First-principles data

Calculations on monoclinic intermetallic Ag2Zn3Ga2 (C2/m, monoclinic) with DFT-PBEsol (remark: doubtful: it relaxed to a cell whose proportions differ from the given one's by over 8%) yield a unit cell volume of 219.4 Å³, a number of atoms in the cell of 14 and a volume per atom of 15.67 Å³.